Calculated properties

- ZrIrSi [P-62m]: r2SCAN meta-GGA permittivity at 633 nm (ε1) 13, permittivity at 633 nm (ε2) 21
- Sc₂Co₃Sn [P6₃/mmc]: r2SCAN meta-GGA permittivity at 633 nm (ε1) -2.8, permittivity at 633 nm (ε2) 23
- Ca₂PdCu₄Ge₃ [P-4m2]: r2SCAN meta-GGA permittivity at 633 nm (ε1) -9.6, permittivity at 633 nm (ε2) 13
- Sc₈CO₃S₃ [R-3m]: r2SCAN meta-GGA permittivity at 633 nm (ε1) -3.5, permittivity at 633 nm (ε2) 8.8
- In [Cmcm]: r2SCAN meta-GGA permittivity at 633 nm (ε1) -41, permittivity at 633 nm (ε2) 17
- CaYGa₃ [Cmcm]: r2SCAN meta-GGA permittivity at 633 nm (ε1) 5.0, permittivity at 633 nm (ε2) 16
- Pd₃AgZn₄ [Pmmm]: r2SCAN meta-GGA permittivity at 633 nm (ε1) -11, permittivity at 633 nm (ε2) 5.9
- La₆CoRhPt₂ [R3]: r2SCAN meta-GGA permittivity at 633 nm (ε1) -2.6, permittivity at 633 nm (ε2) 17